Calculated properties

SrIrRhS6 (P312)
functional: PBEsol+DMFT
Sommerfeld constant: 7.335 mJ/(mol K²)